* triclinic C₁₅H₁₁NOS₂ [#2]: r2SCAN+rVV10 gap slope with pressure -199 meV/GPa, calculated gap slope with log volume 2.11 eV, calculated least direct gap slope with log volume 2.08 eV, hydrostatic bulk modulus 10.6 GPa
* monoclinic FeNiSe₄ [#14]: DFT (r2SCAN) gap slope with pressure -58.7 meV/GPa, calculated gap slope with log volume 5.32 eV, calculated least direct gap slope with log volume 5.46 eV, log moment slope with log volume 1.78, hydrostatic bulk modulus 90.6 GPa
* K2Fe2O(BO3)2 [P321]: r2SCAN+U gap slope with pressure 4.4 meV/GPa, calculated gap slope with log volume -0.20 eV, calculated least direct gap slope with log volume -0.27 eV, log moment slope with log volume 0.04, hydrostatic bulk modulus 45.4 GPa
* frankdicksonite (BaF₂): DFT (r2SCAN) gap slope with pressure 69.6 meV/GPa, calculated gap slope with log volume -4.25 eV, calculated least direct gap slope with log volume -4.89 eV, hydrostatic bulk modulus 61.1 GPa [experiment: bulk modulus 56.4 GPa (300 K)]